Simulation summary

crystal, space group, system, theory, result
Bi2In4S9, P21/m, -, r²SCAN+rVV10, density 5.50 g/cm³; energy above competing phases 4 meV/atom; cohesive energy 3.56 eV/atom
Sn₂ReTiS₈, #12, fixed ZrReSn₂S₈ cell, r²SCAN, computed band gap 0.00 eV
Li4CaBi2, R-3m, on the lattice of Li4CaSb2, PBEsol, lowest optical phonon at the zone centre (negative if imaginary) 53.97 cm⁻¹
Np₃NiO₁₀, #2, -, r²SCAN+U, field gradient Vzz (Ni) 5.66 ×10²¹ V/m²; field gradient's asymmetry (Ni) 0.31; quadrupole coupling size (Ni) 22.2 MHz; highest NQR line (Ni) 11.3 MHz